Simulation summary

r2SCAN predicts that PtAcSb (P63/mmc) has a magnetic moment of 0.00 μB per atom.

r2SCAN predicts that Ir3YB2(0001) (P6/mmm) (top layer YB2, then 3 Ir and, on the other side, top layer 3 Ir, then YB2) has an average surface energy of the two slab faces of 2.38 J/m² and a tensile surface stress averaged over both faces and all in-plane directions of 2.6 N/m.

PBEsol gives La4SrSe5(001) (I4/mmm) (t_film = 15.1 Å) a computed bandgap energy of 0.00 eV.

PBEsol gives Sn2CuNi8Au (P3m1) an E_f of -0.04 eV/atom.

r2SCAN predicts that ordered Mg0.2Zn0.8Te (I-4) has a lowest ω_opt(Γ) (< 0 if imaginary) of 61.56 cm-1, an ε∞ (isotropic average) of 7.151, a n∞ (orientational average) of 2.674 and a ne − no of -0.001.

r2SCAN+rVV10 gives ZrNCl on GaS an interlayer binding energy of 12.6 meV/Å^2, a d_interlayer of 3.38 Å and an interfacial dipole step ΔV of -0.0472 eV.

r2SCAN gives Ag4MgLa3 (P4/mmm) a hyperbolic bandwidth of 0.00 eV and an absorptive part ε2 of the interband dielectric function averaged from 800 to 2500 nm of 31.

r2SCAN shifted to the HSE06 gap predicts that K2SiO2S (P-1) has a refractive index in the long-wavelength limit of 1.69, an optical dielectric constant of 2.84, a 589 nm refractive index of 1.71, a Δn(λ → ∞) of 0.105, a 589 nm birefringence of 0.115 and a Vd of 37.

r2SCAN predicts that PtLa2 (Pnma) has a B0 of 52 GPa.

r2SCAN+rVV10 gives Au3Zr (Pmmn) a B0 of 168 GPa.

r2SCAN with HSE06 band edges gives Zn vacancy in ZnGa3ON3 (P1) (site 1a at 0.16 0.82 0.25, in equilibrium with the phases into which the crystal would decompose) a formation energy (charge +2, Fermi level at VBM) of 3.51 eV, a formation energy (charge -1, Fermi level at VBM) of 5.49 eV and a formation energy (charge -2, Fermi level at VBM) of 7.32 eV.

r2SCAN gives Hf3Pt12Zn (P4/mmm) an electron occupation of the 5d subshell per hafnium atom of 2.9, a mean energy of the filled hafnium 5d states measured from the Fermi level of -3.92 eV, an electron occupation of the 5d subshell per platinum atom of 9.0, a mean energy of the filled platinum 5d states measured from the Fermi level of -3.60 eV, an electron occupation of the 3d subshell per zinc atom of 10 and a mean energy of the filled zinc 3d states measured from the Fermi level of -7.04 eV.